Simulation summary

r²SCAN run on LiMgGe (space group F4̄3m, cubic) finished: cell volume (12 atoms) = 247.2 Å³
r2SCAN+rVV10 run on HfSTe (space group P6̄m2, hexagonal) finished: unit cell volume = 156.2 Å³, number of formula units Z = 2
r²SCAN run on Ta5OsSi3 (space group P63/mcm) finished: volume of the unit cell = 288.2 Å³, number of formula units Z = 2
PBE+D3(BJ) run on TaSnS₂Se₂ (space group Pm, monoclinic) finished: cell volume V (6 atoms) = 137.7 Å³